* MgCN2 in R-3m: AM05 unit cell volume (hexagonal axes, Z = 3) 133.6 Å³